| Crystal | Space group | Method | Volume of the conventional unit cell (24 atoms) [Å³] |
|---|---|---|---|
| Al₄MoNb | F222 | MACE-MPA-0 (machine-learned potential) | 384.2 |